DFT-r2SCAN predicts that orthorhombic Ta3W3Mo2 [Immm] has a computed energy band gap of 0.00 eV.

r2SCAN with spin–orbit coupling predicts that electron carriers in tetragonal Cu2BeGeS4 [I-42m] (remark: The undoped crystal's own electrons and holes change the coefficient by 10 μV/K or more up to 10¹⁸ per cm³ at 600 K and up to 10¹⁹ at 900 K, and the second set's often at heavier doping and lower temperature too. Those values hang on the gap, and on giving electrons and holes the same relaxation time. r2SCAN usually makes a gap too narrow. HSE06 gives these bands a gap of 1.53 eV) has a peak relaxation-time-normalized power factor at room temperature of 7.8 ×10¹⁰ W/(m K² s), a peak relaxation-time-normalized power factor at 600 K of 21 ×10¹⁰ W/(m K² s) and a peak relaxation-time-normalized power factor at 900 K of 37 ×10¹⁰ W/(m K² s).

GW (G₀W₀@r2SCAN) predicts that WMo3Te8 [Imm2] (-1.5% biaxial strain in the (010) plane) has a computed lowest direct band-gap energy E_dir of 1.200 eV.

RS-DDH gives Se incorporated on the Ge sublattice (Se(Ge)) (6-fold site) in post-titanite CaGe2O5 (1 out of 8) a computed largest gap near EF of 4.646 eV and a computed electronic gap between occupied and empty levels of 4.646 eV.

DFT-HSE06 predicts that orthorhombic ordered Cd0.5Zn0.5Sb2 [F222] has a computed minimum vertical gap between the valence and conduction bands of 0.59 eV.

r2SCAN shifted to the HSE06 gap gives orthorhombic Ce2O(PO4)2 [Cmce] a threshold energy for direct absorption of 1 per micrometer of 3.58 eV, a computed excess of the optical onset over the energy gap of 0.05 eV, a threshold energy for direct absorption of 10 per micrometer of 3.70 eV, an α at 589 nm (direct transitions only) of 0.00 per μm and a maximum theoretical PV efficiency for a 0.5-micrometer-thick absorber (direct absorption only) of 1.0 %.

DFT-r2SCAN gives Hf30.1Mg4.9O65 glass (remark: a learned potential made the glass) a low-frequency dielectric constant of 18.541.

DFT-PBEsol predicts that orthorhombic ordered Sn0.75Ge0.25O2 [Immm] has a lowest zone-centre optic mode frequency (negative when imaginary) of 95.63 cm^-1, a κl,avg (300 K) of 22.50 W/(m·K) and an average κL at room temperature (isotopically pure) of 23.36 W/(m·K).

DFT-r2SCAN gives cubic HfMnCo4 [F-43m] a principal component of the electric field gradient at the hafnium site of 0.00 ×10²¹ V/m², a principal component of the electric field gradient at the manganese site of 0.00 ×10²¹ V/m², a principal component of the electric field gradient at the cobalt site of -4.15 ×10²¹ V/m², an asymmetry parameter η of the Co EFG tensor of 0.00, a size of the Co NMR quadrupolar coupling CQ of 42.1 MHz and a highest nuclear quadrupole resonance frequency of cobalt of 9.02 MHz.

DFT-r2SCAN gives cubic InF3 [Pm-3m] an electron Fröhlich coupling constant of 3.80, an electron-polaron binding energy Eb of 169 meV, an e⁻ polaron eff. mass of 1.0 mₑ, a dimensionless Fröhlich hole–phonon coupling constant of 11.4 and a ⟨ħω_LO⟩ of 42 meV.

PBEsol+DMFT predicts that rhombohedral CuRhF6 [R-3] has a largest local d moment surviving at long times in the paramagnet of 0.944 Bohr magnetons and a largest equal-time local magnetic moment of any d shell of 1.334 Bohr magnetons.

DFT-r2SCAN predicts that cubic K2Pt [Fm-3m] has an elastic constant C11 of 30.0 GPa, an elastic constant C12 of 10.5 GPa and an elastic constant C44 of 6.7 GPa.

r2SCAN+rVV10 gives the monolayer GaSe/Y(0001) interface (remark: the sheet didn't stay whole) an unrelaxed work of separation W_sep of 4.58 J/m^2, an interlayer distance of 1.88 Å, a work function Φ of the contact of 3.24 eV and a VL shift on addition of the two-dimensional layer of 2.28 eV.

Experiment gives Sr2DySbO6 (tetragonal) a density of 6.64 g/cm³. DFT-r2SCAN predicts that monoclinic Sr2DySbO6 [P21/c] (remark: 4f levels left out) has an energy above the ground-state hull of 0.0 meV per atom, a density of 6.56 g cm⁻³ and an E_form (SOC) of -2.947 eV atom⁻¹.

DFT-HSE06 predicts that Al incorporated on the Ti sublattice (Al(Ti)) in monoclinic TiAs2O7 [C2/c] (remark: further charges may be stable) has an acceptor ionization energy (-1/0) of 0.80 eV and a trap depth Ec − Et (-1/0) of 3.78 eV.

r2SCAN+rVV10 gives rhombohedral Ba3La2Ge2Se4 [R3m] a shear modulus of elasticity of 25 GPa and a modulus of elasticity of 64 GPa.